{"formula": "Y2ScRh3Ni3In3", "sg": "Imm2", "case": "+1% biaxial strain in the (010) plane", "xc": "HSE12s", "volume per atom [Å³ per atom]": 17.1}
{"formula": "SrMnBi2", "sg": "I-4m2, #119", "case": "at p = 6 GPa", "xc": "r2SCAN+rVV10", "calculated bandgap [eV]": 0.00}
{"formula": "Mg7Ti", "sg": "Fm-3m", "xc": "r²SCAN", "formation energy per atom [eV atom⁻¹]": 0.08}
{"formula": "LaMg4Ge2", "sg": "P42/mnm", "xc": "r²SCAN", "magnitude of e²qQ/h at the Mg site [MHz]": 1.62, "frequency of the uppermost Mg NQR line [MHz]": 0.486, "EFG Vzz (Ge) [×10²¹ V/m²]": 5.74, "EFG asymmetry (Ge)": 0.23, "magnitude of e²qQ/h at the Ge site [MHz]": 27.2, "frequency of the uppermost Ge NQR line [MHz]": 4.52}
{"formula": "Mg4Pd5Au4", "sg": "I4/m, #87", "xc": "r²SCAN", "σ_abs/V for a small spherical nanoparticle in water at λ = 400–700 nm [μm²/μm³]": 22, "σ_abs/V for a small spherical nanoparticle in water at λ = 700–1350 nm [μm²/μm³]": 4.7}
{"formula": "Sr2GeSe4", "sg": "Ama2, #40", "case": "strontium vacancy, Wyckoff position 4b at (0.25, 0.19, 0.45)", "xc": "r2SCAN+rVV10 with HSE06 band edges", "remark": "further charges may be stable", "emission FWHM at room temperature for electron capture in charge state -1 [eV]": 0.41}
{"formula": "Ru5Al4Si", "sg": "P4/mmm, #123", "xc": "r²SCAN", "Ru-4d N(EF) per eV per Ru atom": 1.11, "Al-3p N(EF) per eV per Al atom": 0.15, "Si-3p N(EF) per eV per Si atom": 0.11}
{"formula": "KNaLaNbO5", "sg": "P4/nmm, #129", "case": "lanthanum vacancy", "xc": "r2SCAN with HSE06 band edges", "number of unpaired electrons (q = +2)": 1, "number of unpaired electrons (q = +1)": 2, "number of unpaired electrons (q = 0)": 1, "number of unpaired electrons (q = -1)": 0.00, "number of unpaired electrons (q = -2)": 1, "number of unpaired electrons (q = -3)": 0.00}